Simulation summary

C10H24N2O2 (P21) by r2SCAN+rVV10 => band gap pressure coefficient 172 meV/GPa, calculated volumetric deformation potential of the energy gap -2.14 eV, calculated direct-gap volume deformation potential a_V -2.45 eV, bulk modulus of elasticity 12.4 GPa